Simulation summary

At the r²SCAN+rVV10 level, HfW4Se10 [P-3m1] shows a lowest optical phonon at the zone centre (negative if imaginary) of 12.80 cm⁻¹.
According to DFT-PBEsol, Ta2GaGe [R3m] has a lowest optical phonon at the zone centre (negative if imaginary) of 48.40 cm⁻¹.
At the SG4 level, Mg3Au2In [P4/mmm] shows a lowest optical phonon at the zone centre (negative if imaginary) of 54.73 cm⁻¹.
At the DFT-PBEsol level, NbVO5 [P4/nmm] (at 9 GPa) shows a lowest optical phonon at the zone centre (negative if imaginary) of -118.1 cm⁻¹.
At the DFT-HSE06 level, ordered MgS0.8Te0.2 [I-4m2] shows a lowest optical phonon at the zone centre (negative if imaginary) of 53.67 cm⁻¹.
At the PET-OMAD-S (machine-learned potential) level, Ag5Al [P4/mmm] (-1.5% uniaxial strain along [100]) shows a lowest optical phonon at the zone centre (negative if imaginary) of 54.63 cm⁻¹.
According to HISS, V5Mo [P-3m1] (remark: doubtful: it relaxed to a cell whose proportions differ from the given one's by over 8%) has a lowest optical phonon at the zone centre (negative if imaginary) of 96.90 cm⁻¹.
According to PET-OMat-S (machine-learned potential), BaMgAsH [P3m1] has a lowest optical phonon at the zone centre (negative if imaginary) of 83.89 cm⁻¹.
At the r²SCAN+D3(BJ) level, SrMg2Sb2O8 [R-3] (on the lattice of SrMg2P2O8) shows a lowest optical phonon at the zone centre (negative if imaginary) of 106.8 cm⁻¹, a mean electronic relative permittivity of 3.649, a long-wavelength refractive index (mean over directions) of 1.910 and a birefringence (extraordinary less ordinary index) of -0.016.
At the DFT-PBEsol level, HfPtZn [Cmcm] shows a lowest optical phonon at the zone centre (negative if imaginary) of 69.46 cm⁻¹, an electron-phonon coupling constant λ of 0.582 and an electrons' mean free path at 300 K of 5.617 nm.
At the PET-OMat-S (machine-learned potential) level, NbTaAl [Imma] (on the lattice of NbWAl) shows a lowest optical phonon at the zone centre (negative if imaginary) of 40.72 cm⁻¹.
At the rVV10 level, HfMoSe2Te2 [P-6m2] shows a lowest optical phonon at the zone centre (negative if imaginary) of 18.09 cm⁻¹.